Simulation summary

PET-MAD-S 1.6 (machine-learned potential) gives TiNbWAl5 (P4/mmm) a lowest zone-centre optic mode frequency (negative when imaginary) of 109.8 cm^-1.
LDA gives RhNiAl2 intermetallic (P4/mmm) a formation energy per atom of -0.9 eV per atom.
PBE gives copper tin antimonide (Cu6SnSb) (Pmm2) (under uniaxial strain of +1.5% in the [001] direction) a maximum distance from Cu to its first-shell neighbors of 3.147 Å and an average lateral strain of -0.461 %.
r2SCAN+rVV10 gives cesium niobium bromide (Cs2NbBr6) (I4/mmm) a density of 4.54 g/cm3, a decomposition energy (negative if stable) of -51 meV atom⁻¹ and an E_coh per atom of 3.51 eV per atom.
r2SCAN+U predicts that K2FeO(PO4) (P21) has a density of 2.76 g/cm3.
PBE predicts that CuAu-ordered Ga0.5Al0.5As (remark: doubtful) has an electron band mass of 0.08 m0.
PBEsol predicts that substitutional tin on the gallium site (Sn(Ga)) in InGaAsSb (R3m) (1 out of 7) has an energy of substitution of 0.4 eV.
r2SCAN-D4 gives protonated Ge-containing AlPO4 with the ATO topology a NH3 binding strength of 119 kJ mol⁻¹, a H2O binding strength of 66.3 kJ mol⁻¹ and a PH3 binding strength of 55.0 kJ mol⁻¹.
r2SCAN+rVV10 predicts that Cs4BiBr3 (C2/m) has a density of 4.93 g/cm3, a decomposition energy (negative if stable) of 38 meV atom⁻¹ and an E_coh per atom of 2.91 eV per atom.
a calculation of effective masses (r2SCAN on HSE06+D3's structure, without spin-orbit coupling) predicts that Sr2H2S3 (P-3m1) has a r2SCAN-calculated average mh* of 1.35 m0, an electron effective mass for density of states calculations of 1.23 m0, an electron effective mass in the lightest direction of 0.49 m0, an electron effective mass in the heaviest direction of 0.56 m0, a splitting between the lowest and next conduction bands at the conduction band minimum of 2.58 eV and a m*_DOS,h of 2.18 m0.
r2SCAN+U predicts that manganese titanium oxide (Mn3TiO6) (R3) has a maximum atomic magnetic moment μ_max of 4.12 Bohr magnetons, a saturation magnetization of 0.33 T and an E(lowest non-FM order) − E(FM) of -22.7 meV per magnetic atom.
HSE06+D3 gives Zn2SeBr2 (Cmc21) a formation energy per atom of -0.9 eV per atom.
r2SCAN+rVV10 gives Rb2UO4 (rubidium uranate) (I4/mmm) a density of 6.02 g/cm3, a decomposition energy (negative if stable) of -97 meV atom⁻¹ and an E_coh per atom of 5.60 eV per atom.
r2SCAN+rVV10 predicts that uranium oxide (U5O13) (P2/m) has a maximum atomic magnetic moment μ_max of 0.88 Bohr magnetons, a saturation magnetization of 0.00 T and an E(lowest non-FM order) − E(FM) of -11 meV per magnetic atom.
r2SCAN+rVV10 gives AgGaTe2 (I-42d) a density of 5.96 g/cm3, a decomposition energy (negative if stable) of -25 meV atom⁻¹ and an E_coh per atom of 3.10 eV per atom. When AgGaTe2 (I-42d) is measured, the density is 6.08 g/cm³ (chalcopyrite, 298 K) and the cohesive energy is 2.81 eV per atom (mass spectrometry).
r2SCAN+rVV10 gives Sr3OI4 (P-1) a formation energy per atom of -2.2 eV per atom.